{"compound": "AgCs₂I", "space_group": "Fm-3m, #225", "method": "r2SCAN meta-GGA", "cell volume V [Å³]": 754.2, "number of formula units Z": 4}
{"compound": "WHfAs₂", "space_group": "Pmc2₁, #26", "method": "PET-OMAD-S (machine-learned potential)", "cell volume V [Å³]": 141.2, "number of atoms in the cell": 8}